DFT results

formula	space group	system	expt.	theory	remark	result
Mg3RhZn	Pmmn, No. 59	-	-	r2SCAN	-	ε2 at 0.5 eV excluding the intraband (Drude) term 91; ε2 at 0.75 eV excluding the intraband (Drude) term 49; ε2 at 1 eV excluding the intraband (Drude) term 29; ε2 at 1.25 eV excluding the intraband (Drude) term 20; ε2 at 1.5 eV excluding the intraband (Drude) term 15; ε2 at 2 eV excluding the intraband (Drude) term 18
WFeC	Pnma, No. 62	-	-	r2SCAN	-	theoretical band gap Eg 0.00 eV
W2Au3Zn	P4/mmm, No. 123	-	-	PET-OMat-S (machine-learned potential)	-	V/N 16.5 Å³ per atom
Ti3IrTe6	R-3, No. 148	-	-	r2SCAN	-	magnetization M 0.00 μ_B/atom
Sr2C3	Fdd2, No. 43	p-type transport	-	r2SCAN + spin-orbit coupling	The undoped crystal's own electrons and holes change the coefficient by 10 μV/K or more up to 10¹⁸ per cm³ at 900 K, and the second set's often at heavier doping and lower temperature too. Those values hang on the gap, and on giving electrons and holes the same relaxation time. r2SCAN usually makes a gap too narrow. HSE06 gives these bands a gap of 1.70 eV	peak thermoelectric power factor per relaxation time at 300 K 9.3 ×10¹⁰ W/(m K² s); peak thermoelectric power factor per relaxation time at 600 K 22 ×10¹⁰ W/(m K² s); peak thermoelectric power factor per relaxation time at 900 K 31 ×10¹⁰ W/(m K² s)
diamond-cubic germanium	-	Au_{i} center, growth conditions giving the lowest defect formation energy	-	r2SCAN with HSE06 band edges	-	energy of formation for net charge +3 with the electron chemical potential at the VBM 3.15 eV; energy of formation for net charge +2 with the electron chemical potential at the VBM 2.86 eV; energy of formation for net charge +1 with the electron chemical potential at the VBM 2.38 eV; energy of formation for net charge 0 with the electron chemical potential at the VBM 3.14 eV
TlAlF4	C2/c	-	TlAlF4 (tetragonal, P4/mmm): density = 6.09 g/cm³	r2SCAN	-	theoretical density 6.25 g/cc; E_hull (compound itself excluded from the hull) -23 meV/atom; cohesion energy 4.79 eV per atom
MnNbS4	P2/m, No. 10	-	-	HSE06	-	theoretical band gap Eg 0.00 eV
Sr2IrAgN	P4/mmm, No. 123	-	-	r2SCAN	-	density of states at the Fermi level with spin-orbit coupling 0.38 per eV per atom
AlSH	P1, No. 1	-	-	DD-PBE0	-	theoretical band gap Eg 3.35 eV
YAlO2S	P4mm	-	-	PET-OMAD-S (machine-learned potential)	-	lowest zone-centre optic mode frequency (negative when imaginary) 188.5 cm⁻¹; Tr(κL)/3 at 300 K 22.52 W m⁻¹ K⁻¹; basal-plane (⊥ c) lattice thermal conductivity at T = 300 K 25.59 W m⁻¹ K⁻¹; c-axis lattice thermal conductivity at 300 K 16.40 W m⁻¹ K⁻¹; κl,avg (300 K, no isotope scattering) 22.62 W m⁻¹ K⁻¹
AgBSe2	P21, No. 4	-	-	r2SCAN	-	ΔE(VB1–VB2) 0.76 eV